DFT results

According to rSCAN, AsAlNSb (R3m) has a cell volume (hexagonal axes) of 246.4 Å³, a number of atoms in the cell of 12 and a volume per atom of 20.53 Å³.
At the r2SCAN+U level, monoclinic BaCoF6Na (P2_1/c) shows a cell volume (Z = 4) of 533.9 Å³ and a volume per atom of 14.83 Å³.
According to BLYP, monoclinic K2S5Sn2 (C2/c) has a cell volume (36 atoms) of 1080 Å³ and a volume per atom of 29.99 Å³.
According to EAM (force field), Co (Fm-3m) has a cell volume of 45.28 Å³, a number of atoms in the cell of 4 and a volume per atom of 11.32 Å³.